Simulation summary

SevenNet-0 (machine-learned potential) gives trigonal KPdO6Br (P312) a volume of the conventional unit cell (Z = 1) of 141.4 Å³. MACE-MPA-0 (machine-learned potential) predicts that trigonal Fe2Ni (P-3m1) has a volume of the conventional unit cell of 34.94 Å³ and a number of formula units Z of 1. r2SCAN+D3(BJ) predicts that monoclinic ZrTaSn2Se8 (P2/m) has a volume of the conventional unit cell (Z = 1) of 308.3 Å³. MACE-MPA-0 (machine-learned potential) gives monoclinic W4Mo3 (C2/m) a volume of the conventional unit cell (14 atoms) of 222.5 Å³. HSE06 predicts that tetragonal ZnInAl (P4/nmm) has a volume of the conventional unit cell of 119.1 Å³ and a number of atoms in the cell of 6. MACE-MPA-0 (machine-learned potential) gives monoclinic AuCoS2 (P2/c) a volume of the conventional unit cell (8 atoms) of 135.0 Å³. PBE predicts that trigonal ordered Hg0.5Zn0.5Se (P3m1) has a volume of the conventional unit cell of 108.3 Å³ and a number of atoms in the cell of 4. PBEsol predicts that tetragonal TaVPt2Al2 (P-4m2) has a volume of the conventional unit cell of 104.1 Å³ and a number of atoms in the cell of 6. PBEsol gives tetragonal Hf3MoC4 (I4/mmm) a volume of the conventional unit cell (16 atoms) of 185.7 Å³. r2SCAN gives rhombohedral Fe6TeSe5 (R3) a volume of the conventional unit cell (hexagonal axes, Z = 3) of 662.6 Å³. HSE06 predicts that CuGaSe2 (P-4m2) has a volume of the conventional unit cell (Z = 1) of 88.48 Å³. BEEF-vdW predicts that cubic AuSnSb (P213) has a volume of the conventional unit cell of 320.4 Å³, a number of formula units Z of 4 and a volume per atom of 26.70 Å³. SevenNet-0 (machine-learned potential) gives tetragonal Cs2AgTlCl6 (P4/mmm) a volume of the conventional unit cell (Z = 1) of 320.7 Å³. PET-OMat-S (machine-learned potential) gives cubic ordered Ba0.5Ca0.5 (Pm-3m) a volume of the conventional unit cell of 106.5 Å³ and a number of atoms in the cell of 2. LDA predicts that orthorhombic elemental gallium (Cmcm) has a volume of the conventional unit cell (4 atoms) of 70.12 Å³. HSE06 predicts that Pt8Ni (I4/mmm) (remark: doubtful) has a volume of the conventional unit cell (18 atoms) of 268.0 Å³. r2SCAN+U predicts that tetragonal Mg6ThO8 (P4/nmm) has a volume of the conventional unit cell (Z = 2) of 316.2 Å³. HISS gives cubic AgAu3Sn4Sb4 (P-43m) a volume of the conventional unit cell (12 atoms) of 312.3 Å³ and a volume per atom of 26.03 Å³. PET-OMat-S (machine-learned potential) predicts that Pt3Au2Ag (Amm2) has a volume of the conventional unit cell of 199.3 Å³ and a number of formula units Z of 2. r2SCAN gives rhombohedral LiScTi2O6 (R3) a volume of the conventional unit cell (hexagonal axes) of 316.2 Å³ and a number of atoms in the cell of 30. LDA gives orthorhombic Ti3Mo3Al4 (Amm2) a volume of the conventional unit cell of 299.6 Å³ and a number of formula units Z of 2. r2SCAN gives Mn3Pd5 (Cmmm) a volume of the conventional unit cell (16 atoms) of 237.9 Å³. HISS gives cubic Gd3ScO (Pm-3m) (remark: not the ground state) a volume of the conventional unit cell of 123.7 Å³ and a number of atoms in the cell of 5. r2SCAN predicts that RhIr2Zn5 (I4/mmm) has a volume of the conventional unit cell (Z = 2) of 215.5 Å³ and a volume per atom of 13.47 Å³.